Computed values

AuCrSnTe5 in P21/m
functional: r2SCAN+rVV10
theoretical E_g: 0.00 eV

Ca2CrTaO6 in P21/c
functional: r2SCAN+U
theoretical E_g: 2.83 eV

CaRuSi in P4/nmm
functional: DFT-HSE06
theoretical E_g: 0.00 eV

monoclinic Nb6C5 in C2/m
functional: DFT-r2SCAN
theoretical E_g: 0.00 eV
observed: Nb6C5 (phase not stated): band gap = 0 eV (a metal, no gap)

K2HgSe in Fm-3m
functional: r2SCAN+rVV10
theoretical E_g: 2.21 eV

InAlO3 in R-3
functional: B1WC
theoretical E_g: 4.07 eV

Ba2Y2Ag2S2Te3Se in Cm
functional: RS-DDH
theoretical E_g: 1.50 eV

alpha-TiAu, uniaxial strain ∥ [001]: +2.4%, transverse dimensions constant
functional: HISS
theoretical E_g: 0.00 eV

K2SmPuTe4 in P2/m
functional: DFT-HSE06
remark: 4f levels left out
theoretical E_g: 1.88 eV

CsCoPu2S4 in Cmcm
functional: DFT-r2SCAN
theoretical E_g: 0.00 eV

SrSn3Te4 in R-3m
functional: r2SCAN+rVV10
theoretical E_g: 0.60 eV

MnCo in Pm-3m
functional: DFT-r2SCAN
theoretical E_g: 0.00 eV